Simulation summary

Fe₃Mg₂Ni₉P₇ [#174], (123̄1)-oriented surface | RPBE | non-dissociative CO adsorption energy with the RPBE functional: -1.82 eV